Within r²SCAN, Fe2NiPt [Pmmm] is found to have a mean imaginary part of the interband dielectric function from 800 to 2500 nm of 23.
A Ni atom occupying a Zn lattice site (Ni_Zn) in potassium zinc phosphide KZn4P3 [No. 166] (on the 6c site with fractional coordinates (0, 0, 0.2)) was studied in r2SCAN with HSE06 band edges, where its (0/-1) thermodynamic transition level above the valence band edge equals 0.07 eV, its (0/-1) thermodynamic transition level below the conduction band edge equals 1.12 eV, its (-1/-2) thermodynamic transition level above the valence band edge equals 0.83 eV and its (-1/-2) thermodynamic transition level below the conduction band edge equals 0.37 eV.